Simulation summary

- H6 Li4 Mn1 (Im-3m, cubic): r2SCAN electrons per atom (filled shells, Mn 3d) 6.2, band centre from the valence band top (filled shells, Mn 3d) -1.39 eV, electrons per atom (filled shells, H 1s) 1.4, band centre from the valence band top (filled shells, H 1s) -4.12 eV
- GeTe2 (germanium ditelluride) (I-42d, tetragonal), free holes: HSE06+SOC Seebeck coefficient at 900 K (doping 1e+18 per cm³) 134 μV/K, Seebeck coefficient at 900 K (doping 1e+19 per cm³) 376 μV/K, Seebeck coefficient at 900 K (doping 1e+20 per cm³) 224 μV/K, Seebeck coefficient at 900 K (doping 1e+21 per cm³) 101 μV/K
- SrSiF6 (strontium fluorosilicate) (Fm-3m, cubic): r²SCAN+rVV10 net magnetic moment 0.00 μB/atom
- FeCrF6 (R-3), at 300 K: r²SCAN+U frequency below which heat is carried in 100 nm grains (50%) 95 cm-1, frequency below which heat is carried in 100 nm grains (90%) 311 cm-1
- Ge1 Li1 Ni1 O4 (Imma, orthorhombic): r²SCAN+U quadrupole coupling size (Ni) 21.7 MHz, highest NQR line (Ni) 10.9 MHz, field gradient Vzz (Ge) -3.99 ×10²¹ V/m², field gradient's asymmetry (Ge) 0.75, quadrupole coupling size (Ge) 18.9 MHz, highest NQR line (Ge) 3.00 MHz
- Hg2Cd2ZnTe5 (I-4m2): r²SCAN+rVV10 elastic constant (C11) 68.6 GPa, elastic constant (C12) 25.6 GPa, elastic constant (C13) 38.8 GPa, elastic constant (C33) 57.5 GPa, elastic constant (C44) 21.0 GPa, elastic constant (C66) 8.9 GPa
- Ba1 Mn2 Nd1 O6 (P4/mmm, tetragonal): r²SCAN+U interband ε2 (0.5 eV) 2.7, interband ε2 (0.75 eV) 2.8, interband ε2 (1 eV) 2.9, interband ε2 (1.25 eV) 2.7, interband ε2 (1.5 eV) 2.9, interband ε2 (2 eV) 3.4
- LaIr6Si4 (P-6m2): r2SCAN states at the Fermi level 0.28 per eV per atom
- K1 O3 Pd1 Pr1 (C2/m, monoclinic), conduction electrons: HSE06 Seebeck coefficient at 600 K (doping 1e+18 per cm³) -676 μV/K, Seebeck coefficient at 600 K (doping 1e+19 per cm³) -478 μV/K, Seebeck coefficient at 600 K (doping 1e+20 per cm³) -280 μV/K, Seebeck coefficient at 600 K (doping 1e+21 per cm³) -90 μV/K
- Cu1 S7 Si1 Sm3 (P6_3, hexagonal): r2SCAN mean phonon frequency (Sm) 106 cm-1, mean phonon frequency (Cu) 146 cm-1, mean phonon frequency (Si) 397 cm-1, mean phonon frequency (S) 253 cm-1
- Ag1 Pd3 Zn1 (C2/m, monoclinic), Au-on-Ag substitution, 1 of 6 replaced: WC density of states within about 0.4 eV of the Fermi level 0.502 states/eV per atom
- Ge5 Te6 (R-3m, rhombohedral): PBEsol+SOC plasma energy 3.6 eV, root mean square Fermi speed 0.49 ×10⁶ m/s, states of both spins at Fermi level 0.55 per eV per atom, electron phonon coupling lambda 0.66, transport electron phonon coupling 0.68, phonon energy below which half of the transport coupling lies 9.3 meV
- Fe(110)/GaPO4(10-10): r²SCAN+rVV10 (remark: this method failed a lab check: work of separation) work of separation 1.35 J/m²
- K2 Pb2 S1 Te2 (C2/m, monoclinic): r²SCAN+rVV10 volume 36.8 Å³/atom
- Mg2 Ni1 Ru1 Sb2 (Ibam, orthorhombic): r2SCAN states at the Fermi level 0.46 per eV per atom
- Ca2 Cu2 Hf1 S5 (C2/m, monoclinic): ensemble Monte Carlo (on r²SCAN's valleys corrected by HSE06) electron mobility along the field by Monte Carlo 98 cm²/(V s), mean energy of electrons at 100 kV/cm 0.066 eV, mean velocity of electrons over their first 50 nm at 100 kV/cm 0.772 10⁷ cm/s, drift velocity of electrons at 100 kV/cm 0.81 10⁷ cm/s